At the MACE-MPA-0 (machine-learned potential) level, Cd4S2SeTe [C2/m, No. 12] shows a volume of the conventional unit cell (16 atoms) of 376.5 Å³.

At the PET-OMat-S (machine-learned potential) level, HgSnSbBi [R3m, No. 160] shows a volume of the conventional unit cell (hexagonal axes) of 464.2 Å³ and a number of atoms in the cell of 12.

According to r2SCAN, AlZn4Cu3Y2 [P-4m2, No. 115] has a volume of the conventional unit cell of 169.9 Å³, a number of formula units Z of 1 and a volume per atom of 16.99 Å³.

According to r²SCAN+rVV10, SnNi5Te2 [I4/mmm, No. 139] has a volume of the conventional unit cell (16 atoms) of 269.0 Å³.

At the PBEsol level, NiInO3 [Pnma, No. 62] (remark: doubtful) shows a volume of the conventional unit cell of 199.5 Å³ and a number of atoms in the cell of 20.

According to optB88-vdW, epsilon-indium(II) selenide has a volume of the conventional unit cell of 246.8 Å³, a number of atoms in the cell of 8 and a volume per atom of 30.85 Å³.

At the PBE level, V3Zr2N5 [R-3m, No. 166] shows a volume of the conventional unit cell (hexagonal axes, Z = 3) of 302.7 Å³.

At the PBE level, Sr2Ta2O7 [Fd-3m] shows a volume of the conventional unit cell (Z = 8) of 1238 Å³ and a volume per atom of 14.07 Å³.

According to r²SCAN+rVV10, zinc-blende InSb [F-43m] has a volume of the conventional unit cell of 278.2 Å³ and a number of formula units Z of 4.

At the r2SCAN level, SnW2NbSi5 [Cm, No. 8] shows a volume of the conventional unit cell of 266.6 Å³ and a number of atoms in the cell of 18.

According to r2SCAN, Sn7Ru3 [Im-3m, No. 229] has a volume of the conventional unit cell (40 atoms) of 830.0 Å³.

According to r2SCAN, PdAuBi6 [R-3] has a volume of the conventional unit cell (hexagonal axes, 24 atoms) of 679.4 Å³.

According to SevenNet-l3i5 (machine-learned potential), zinc indium telluride [Fd-3m, No. 227] has a volume of the conventional unit cell of 1817 Å³ and a number of atoms in the cell of 56.

At the MACE-MPA-0 (machine-learned potential) level, CoCr2Ge [F-43m, No. 216] shows a volume of the conventional unit cell (Z = 4) of 189.4 Å³.

According to r²SCAN+rVV10, NdBiAl2O6 [R3] has a volume of the conventional unit cell (hexagonal axes) of 319.8 Å³ and a number of atoms in the cell of 30.

At the r2SCAN level, CoZr3As2 [Pnma, No. 62] shows a volume of the conventional unit cell of 431.3 Å³ and a number of formula units Z of 4.

According to PBEsol, AlScLa2O6 [I4/m, No. 87] has a volume of the conventional unit cell of 237.0 Å³ and a number of formula units Z of 2.

At the r²SCAN+rVV10 level, In3SbS6 [P21/m] shows a volume of the conventional unit cell (Z = 2) of 483.0 Å³.

At the HSE06+D3(BJ) level, GeS2 [P63mc] shows a volume of the conventional unit cell (6 atoms) of 112.5 Å³.

At the PBEsol level, Al3CuCo3Ag [P4mm, No. 99] shows a volume of the conventional unit cell of 102.2 Å³ and a number of formula units Z of 1.

According to r²SCAN+rVV10, hafnium trisulphide [P21/m, No. 11] has a volume of the conventional unit cell of 163.5 Å³ and a number of formula units Z of 2.

According to HSE06, MoSmO4F [P21/c, No. 14] has a volume of the conventional unit cell of 414.7 Å³ and a number of atoms in the cell of 28.

According to r2SCAN, Sc3RuPd2Ge3 [Amm2] has a volume of the conventional unit cell (18 atoms) of 302.8 Å³.

At the r2SCAN level, LMP [Cmcm, No. 63] shows a volume of the conventional unit cell (Z = 4) of 290.9 Å³.